First-principles data

compound, symmetry, case, theory, remark, result
Cu4O3, I41/amd, "In substituting for Cu (4-fold site), 1 in 16", DFT-HSE06, doubtful: the cell isn't fully relaxed, density of states within about 0.4 eV of the Fermi level 0.131 states/eV per atom; spin polarisation near the Fermi level -92.09 %; net spin moment of the cell 6 μB; largest spin moment on one atom 0.682 μB
LaFe2Ge, No. 166, -, DFT-r2SCAN, -, density of states within about 0.4 eV of the Fermi level 0.783 states/eV per atom; spin polarisation near the Fermi level -27.53 %; highest zone-centre vibration of the computed cell 284.0 cm⁻¹; largest spin moment on one atom 2.405 μB
CaAuCuSi2, No. 22, -, DFT-PBEsol, -, density of states within about 0.4 eV of the Fermi level 0.314 states/eV per atom; highest zone-centre vibration of the computed cell 438.1 cm⁻¹
MnAu7, I4/mmm, -, DFT-PBEsol, -, density of states within about 0.4 eV of the Fermi level 0.412 states/eV per atom; highest zone-centre vibration of the computed cell 161.7 cm⁻¹; largest spin moment on one atom 4.213 μB
Y6AsBi3Sb2, C2, "+3% uniaxial strain along [100], other dimensions held", TASK, -, density of states within about 0.4 eV of the Fermi level 0.070 states/eV per atom
Mg2CoZn3, R-3m, -, DFT-PBEsol, -, density of states within about 0.4 eV of the Fermi level 0.469 states/eV per atom
ordered Hf0.5Zr1.5C, No. 164, "substitutional Ta impurity at the Hf site, 25% Ta", DFT (LDA), -, density of states within about 0.4 eV of the Fermi level 0.832 states/eV per atom
Sr8Sb5Te, No. 82, "neutral Sr vacancy (site 1 of 2), 28-atom cell", DFT-PBEsol, -, density of states within about 0.4 eV of the Fermi level 0.645 states/eV per atom
Ca2Pt4GaSn3, No. 115, "neutral H at an interstitial site, 30-atom cell", DFT-r2SCAN, -, density of states within about 0.4 eV of the Fermi level 0.416 states/eV per atom
NiSnTe4, No. 10, "neutral Te vacancy (next to 2 Ni), 24-atom cell", GAM, -, density of states within about 0.4 eV of the Fermi level 0.523 states/eV per atom
Ni2PdPtSi2, No. 99, 1 + 1 superlattice, LAK, -, density of states within about 0.4 eV of the Fermi level 0.188 states/eV per atom
TiNbMo14, Cmmm, "neutral Nb-on-Mo antisite (site 1 of 6), 32-atom cell", vdW-DF3-opt2, -, density of states within about 0.4 eV of the Fermi level 0.574 states/eV per atom
ZrPdCuIn, No. 131, -, DFT-PBEsol, -, density of states within about 0.4 eV of the Fermi level 0.424 states/eV per atom
Sc2NbSi2, No. 127, "substitutional Hf impurity at the Nb site, 1 in 6", DFT (LDA), -, density of states within about 0.4 eV of the Fermi level 0.859 states/eV per atom
güggenite (MgCu2O3), -, +4.5% shear strain between [100] and [001], DFT (LDA), -, density of states within about 0.4 eV of the Fermi level 0.360 states/eV per atom
AlAg, No. 164, 2 + 2 superlattice, DFT-r2SCAN, -, density of states within about 0.4 eV of the Fermi level 0.268 states/eV per atom; shear modulus (Hill average) 29.52 GPa; Young's modulus (Hill average) 80.56 GPa; Poisson's ratio (Hill average) 0.365; longitudinal speed of sound in a polycrystal 4.524 km/s; transverse speed of sound in a polycrystal 2.088 km/s